Simulation summary

Formula  Symmetry  Case  Functional  Remark  Result  experiment
MgP₂  No. 33  for T = 300 K  DFT-r2SCAN  -  Λ_median of heat-carrying phonons 130 nm; median group speed of heat-conducting phonon modes 3.2 km/s; median relaxation time τ of the heat carriers 37 ps  -
Fe₂Mn₇Zr₃  No. 166  -  DFT-r2SCAN  -  m(Fe) 1.92 μ_B  -
As₂BaLu₂  No. 139  -  PET-MAD-S 1.6 (machine-learned potential)  -  atomic volume 28.8 Å^3/atom  -
wurtzite-stannite Cu₂S₄SiZn  -  point defect Sn_Zn, substitution level 1/4  HISS  -  calculated maximum gap around the Fermi energy 2.778 eV; calculated occupied-unoccupied gap 2.778 eV  undoped Cu2S4SiZn (orthorhombic, wurtzite-derived, Pmn21): band gap = 3.04 eV
Mn₃Ta  No. 156  -  DFT-r2SCAN  -  Fermi-level DOS projected onto Ta 5d orbitals (per eV per Ta atom) 0.69; Fermi-level DOS projected onto Mn 3d orbitals (per eV per Mn atom) 0.49  -
Rh₅W  No. 65  -  r2SCAN, intrinsic part, bands filled at 300 K  -  r²SCAN intrinsic SHC for a spin current polarized along its flow direction 167 ħ/e S/cm; r2SCAN SHC 470 ħ/e S/cm  -
amorphous In₂₂.₃Ga₆.₉Zn₆.₉Si₄.₅O₅₉.₅  -  -  r2SCAN+rVV10  a learned potential made the glass; this method failed its lab check; its conductivities tend to be low  vibrational thermal conductivity at 100 K in the Allen–Feldman model 0.429 W/m-K; vibrational thermal conductivity at 150 K in the Allen–Feldman model 0.553 W/m-K; vibrational thermal conductivity at 200 K in the Allen–Feldman model 0.635 W/m-K; vibrational thermal conductivity at 250 K in the Allen–Feldman model 0.691 W/m-K; vibrational thermal conductivity at 400 K in the Allen–Feldman model 0.775 W/m-K; vibrational thermal conductivity at 500 K in the Allen–Feldman model 0.801 W/m-K  -
BaIn₂O₄  No. 11  point defect Hᵢ, under the most favorable growth conditions for the defect  r2SCAN with HSE06 band edges  -  charge-state +1 formation energy (EF at the VB maximum) -1.88 eV; charge-state -1 formation energy (EF at the VB maximum) 5.12 eV  -